Task: estimate the DFT-r2SCAN result for RhSnSbO₆ (space group No. 102).
Answer: m_n* parallel to the (001) plane 0.43 mₑ and effective electron mass in the c direction 0.54 mₑ